Calculated properties

Within r2SCAN meta-GGA, the Ti-Fe-Zn compound TiFeZn2 (#216) is found to have a net magnetic moment of 1.39 μB per formula unit.